First-principles data

| compound | space group | theory | remark | result |
|---|---|---|---|---|
| VW3 | Cmmm | r2SCAN+SOC | - | unit-cell volume 122.2 Å³; number of atoms in the cell 8 |
| Ti6CuTe2 | No. 189 | PET-MAD-S 1.6 (machine-learned potential) | - | unit-cell volume (9 atoms) 158.7 Å³ |
| SrMgHfTiO6 | No. 216 | SevenNet-0 (machine-learned potential) | - | unit-cell volume (40 atoms) 511.6 Å³; volume per atom 12.79 Å³ |
| PtRh | No. 166 | PET-OMat-S (machine-learned potential) | - | unit-cell volume (hexagonal axes) 88.95 Å³; number of formula units Z 3 |
| Sr2NiSi3 | No. 191 | DFT-r2SCAN | - | unit-cell volume 265.9 Å³; number of atoms in the cell 12; volume per atom 22.16 Å³ |
| Ba2OI2 | No. 72 | DFT-PBE | - | unit-cell volume (Z = 4) 744.2 Å³ |
| Ti4PdCu | No. 123 | BLYP | - | unit-cell volume (6 atoms) 98.78 Å³ |
| Sn2S3Se | No. 156 | PBE+D3(BJ) | - | unit-cell volume 139.6 Å³; number of atoms in the cell 6 |
| Li2Tl2GeTe4 | No. 42 | r2SCAN+rVV10 | - | unit-cell volume (36 atoms) 1045 Å³ |
| Sn2WTeS8 | No. 25 | DFT-PBEsol | doubtful: the cells may differ in a second way, such as a distortion that only some of them made, so their differences needn't come from the stated change | unit-cell volume (12 atoms) 268.6 Å³ |
| Ca3Zn8Al3 | No. 71 | DFT-r2SCAN | - | unit-cell volume 518.0 Å³; number of formula units Z 2 |
| Ni2Se3S | No. 12 | r2SCAN+D3(BJ) | - | unit-cell volume 415.2 Å³; number of formula units Z 4; volume per atom 17.30 Å³ |
| YAu2Al2 | No. 139 | PBEsol+SOC | - | unit-cell volume 192.0 Å³; number of formula units Z 2; volume per atom 19.20 Å³ |
| Y2HfN3 | I4/mmm | MACE-MPA-0 (machine-learned potential) | - | unit-cell volume 163.8 Å³; number of formula units Z 2 |
| AgIrTe4 | P2/m | r2SCAN+rVV10 | - | unit-cell volume (6 atoms) 158.5 Å³ |
| Cd9In14GeS32 | No. 160 | DFT-r2SCAN | - | unit-cell volume (hexagonal axes) 3881 Å³; number of formula units Z 3 |
| Ta2NbCN2 | No. 38 | DFT-PBEsol | - | unit-cell volume (Z = 2) 137.3 Å³ |
| B2 ScAl | - | DFT-r2SCAN | - | unit-cell volume (Z = 1) 38.34 Å³ |
| LuMoN3 | R3c | DFT-HSE06 | - | unit-cell volume (hexagonal axes, Z = 6) 366.3 Å³; volume per atom 12.21 Å³ |
| AgIn3P2Se2 | No. 115 | DFT (LDA) | - | unit-cell volume 205.2 Å³; number of formula units Z 1 |
| CoRu2PtNi3 | No. 44 | DFT-PBEsol | - | unit-cell volume 167.5 Å³; number of atoms in the cell 14 |
| Tl2TeOF4 | No. 63 | r2SCAN+rVV10 | - | unit-cell volume 582.7 Å³; number of formula units Z 4 |
| ZnGaSnAs3 | No. 17 | r2SCAN+rVV10 | - | unit-cell volume 579.4 Å³; number of formula units Z 4 |
| TiMn2 Laves phase | - | DFT-PBEsol | - | unit-cell volume (12 atoms) 146.2 Å³ |
| Re2Se3S | No. 2 | r2SCAN+rVV10 | - | unit-cell volume (12 atoms) 244.7 Å³; volume per atom 20.39 Å³ |
| MgInBi | No. 62 | DFT-r2SCAN | - | unit-cell volume 342.4 Å³; number of formula units Z 4 |
| TaNbAsBi | No. 7 | DFT-HSE06 | - | unit-cell volume (8 atoms) 159.2 Å³ |
| NaGaS2 | I-42d | vdW-DF3-opt2 | - | unit-cell volume 362.1 Å³; number of atoms in the cell 16; volume per atom 22.63 Å³ |
| V8N | P42/mnm | r2SCAN+rVV10 | - | unit-cell volume (18 atoms) 221.2 Å³ |
| SrVF6 | Fm-3m | DFT-PBEsol | - | unit-cell volume (32 atoms) 609.2 Å³ |
| rock salt strontium monoselenide | No. 225 | MACE-MPA-0 (machine-learned potential) | - | unit-cell volume 249.9 Å³; number of formula units Z 4; volume per atom 31.24 Å³ |
| ScSn2TaO6 | No. 38 | PET-MAD-S 1.6+D3(BJ) (machine-learned potential) | - | unit-cell volume 273.7 Å³; number of formula units Z 2 |